compound & symmetry & functional & result \\
\hline
brannerite-type MgV$_2$O$_6$ & - & r2SCAN+rVV10 & elastic constant C$_{44}$ 46.2 GPa; elastic constant C$_{55}$ 23.7 GPa; elastic constant C$_{66}$ 43.2 GPa; elastic constant C$_{15}$ 3.0 GPa; elastic constant C$_{25}$ -43.8 GPa; elastic constant C$_{35}$ -9.7 GPa \\
TlSbP2Se6 & P21 & r2SCAN+rVV10 and r2SCAN & elastic constant C$_{11}$ 37.6 GPa; elastic constant C$_{12}$ 15.9 GPa; elastic constant C$_{13}$ 15.3 GPa; elastic constant C$_{22}$ 24.0 GPa; elastic constant C$_{23}$ 19.0 GPa; elastic constant C$_{33}$ 33.0 GPa \\
Ag1 Au1 Ba2 P2 & P$\bar{6}$m2, No. 187 & r2SCAN+rVV10 & elastic constant C$_{11}$ 132 GPa; elastic constant C$_{12}$ 42.9 GPa; elastic constant C$_{13}$ 34.4 GPa; elastic constant C$_{33}$ 91.0 GPa; elastic constant C$_{44}$ 34.9 GPa \\
Cu1 In5 Y1 & P4/mmm, No. 123 & r2SCAN meta-GGA & elastic constant C$_{11}$ 99.0 GPa; elastic constant C$_{12}$ 34.8 GPa; elastic constant C$_{13}$ 53.3 GPa; elastic constant C$_{33}$ 95.9 GPa; elastic constant C$_{44}$ 16.7 GPa; elastic constant C$_{66}$ 32.2 GPa \\
Ge5 La4 Si2 & P2/m, No. 10 & r2SCAN meta-GGA & elastic constant C$_{44}$ 61.1 GPa; elastic constant C$_{55}$ 31.7 GPa; elastic constant C$_{66}$ 63.1 GPa; elastic constant C$_{15}$ 4.6 GPa; elastic constant C$_{25}$ 2.1 GPa; elastic constant C$_{35}$ 5.9 GPa \\
Cu2 O5 Sc2 & Pna2$_1$, No. 33 & r2SCAN meta-GGA & elastic constant C$_{44}$ 64.9 GPa; elastic constant C$_{55}$ 83.3 GPa; elastic constant C$_{66}$ 40.3 GPa \\
Ga3 Ir1 La3 Si2 & P$\bar{6}$2m, No. 189 & r2SCAN meta-GGA & elastic constant C$_{11}$ 106 GPa; elastic constant C$_{12}$ 59.4 GPa; elastic constant C$_{13}$ 60.4 GPa; elastic constant C$_{33}$ 177 GPa; elastic constant C$_{44}$ 69.9 GPa \\
ScTi3Sb2 & I4mm & r2SCAN meta-GGA & elastic constant C$_{11}$ 126 GPa; elastic constant C$_{12}$ 64.5 GPa; elastic constant C$_{13}$ 67.4 GPa; elastic constant C$_{33}$ 188 GPa; elastic constant C$_{44}$ 40.4 GPa; elastic constant C$_{66}$ 101 GPa \\